Calculated properties

| compound | space group | system | theory | remark | result |
|---|---|---|---|---|---|
| manganese(II) antimonate | P321, No. 150 | - | r²SCAN+U | - | hole effective density of states (Nv) at 300 K 3.7e+20 per cm³; E(VB) − E(VB−1) in the spin channel of the valence-band maximum 0.01 eV; E_VBM − E_VBM(opposite spin) 0.17 eV |
| PaCd2AgO6 | C2/m, No. 12 | - | HSE06 | - | calculated minimum direct energy gap 2.73 eV; calculated energy gap including spin-orbit interaction 2.45 eV; calculated min. direct gap (incl. SOC) 2.54 eV |
| ZrY2P3 | I4/mmm, No. 139 | - | r²SCAN | - | elastic stiffness C11 196 GPa; elastic stiffness C12 85.6 GPa; elastic stiffness C13 32.1 GPa; elastic stiffness C33 255 GPa; elastic stiffness C44 57.0 GPa; elastic stiffness C66 106 GPa |
| C13H10ClFO3S2 | P-1, No. 2 | - | r²SCAN+rVV10 | - | electron effective mass for density of states calculations 3.8 m_0; Nc at 300 K 1.8e+20 per cm³; energy of the next conduction band above the lowest one 0.28 eV; hole effective mass 10 m_0; mh* (DOS) 8.4 m_0; hole effective density of states (Nv) at 300 K 6.1e+20 per cm³ |
| Nb12MnO11 | I4/mmm, No. 139 | double counting: following, bands: pbesol, kelvin: 600 | PBEsol+DMFT at 600 K | - | share of the density of states projected onto magnetic ions at the poorer gap edge in dynamical mean-field theory (0 if there is no gap or a wide band sets it) 0.00 % |
| VInMnF6 | C2, No. 5 | - | r²SCAN+U | - | lattice vibrational free energy at 50 K 43 meV/atom; lattice vibrational free energy at 100 K 39 meV/atom; lattice vibrational free energy at 200 K 21 meV/atom; lattice vibrational free energy at 298 K -6 meV/atom; lattice vibrational free energy at 600 K -130 meV/atom; lattice vibrational free energy at 1000 K -352 meV/atom |
| Sr2CuO3 | Immm | - | r²SCAN | - | enthalpy of formation -2.32 eV per atom |
| FeCoNi4 | Pmmm | - | PBEsol | - | enthalpy of formation -0.04 eV per atom |
| RhNiScY | F-43m, No. 216 | - | r²SCAN | - | per-atom electron population of the occupied Rh(4d) states 8.4; rhodium 4d band centre (filled states only, Fermi level at zero) -2.73 eV |
| ScAlO3 | R3c | (10-14) surface | r²SCAN | - | γ_surf 1.80 J/m² |
| 4H-SiC | P63mc | Si vacancy, site 2a at 0 0 0 | HSE06 | - | spectral width of the emission at T = 300 K (e⁻ capture, initial q = +2) 0.43 eV |
| InZn4Ag | F-43m, No. 216 | - | r²SCAN | - | free-carrier plasma frequency 7.00 eV; Fermi-surface rms average of vF 11.8 ×10⁵ m/s; ρλ 12.2 ×10⁻¹⁶ Ω m² |
| CsLaTe2 | R-3m | compare: mixture | LDA | - | LDA equilibrium volume 40.20 Å³ per atom; LDA formation energy -1.478 eV per atom |
| Mn2MgSbN | P4/mmm, No. 123 | - | r²SCAN | - | mean atomic volume 15.5 Å³ per atom |
| amorphous Si0.41Al0.31Sc0.28O1.705 | - | - | a learned potential | - | density (d) 2.815 g/cm^3; atomic number density 76.735 atoms/nm³; average cation CN 4.581 |
| FeBa2TlO5 | Cmc2_1, No. 36 | - | r²SCAN+U | - | size of the spin moment per iron atom with spin-orbit interaction included 3.68 Bohr magnetons |
| tetragonal tantalum phosphide (001) grown on titanium disilicide (111) (Fddd) | - | - | r²SCAN+rVV10 | - | d_min (film–substrate) 2.46 Å; ΔΦ (TaP relative to TiSi2) -0.0935 eV |
| VCsCl6 | F-43m, No. 216 | - | LDA | doubtful: it includes the strain energy of another functional's geometry | enthalpy of formation -1.47 eV per atom |
| P63/mmc V2AlC(0001) on Cmc21 Si2N2O(010) | - | - | r²SCAN+rVV10 | this method failed a lab check: work of separation | interfacial work of separation 3.47 J/m² |
| NiScON | P4/mmm | - | r²SCAN | - | E(VB) − E(VB−1) in the spin channel of the valence-band maximum 0.00 eV |
| C15H18FeLiN | P-1, No. 2 | - | r²SCAN+rVV10 | - | electron effective mass for density of states calculations 9.8 m_0; Nc at 300 K 7.7e+20 per cm³; energy of the next conduction band above the lowest one 0.01 eV; mh* (DOS) 18 m_0; hole effective density of states (Nv) at 300 K 2e+21 per cm³; energy offset between the first and second valence bands 0.08 eV |
| LiReF6 | R-3 | - | HSE06 | - | calculated minimum direct energy gap 2.00 eV |
| InMg2AgS4 | I-42m, No. 121 | at 300 K | r²SCAN | - | lattice thermal conductivity along the a axis 3.5 W/(m K); b-axis lattice thermal conductivity 3.5 W/(m K); κL along c 2.3 W/(m K) |
| TiNi2Ga on ZnO(000-1) | - | - | r²SCAN with HSE06 band edges | this method failed its lab check | Ec − EF at the interface 0.97 eV; EF − Ev at the interface 1.53 eV |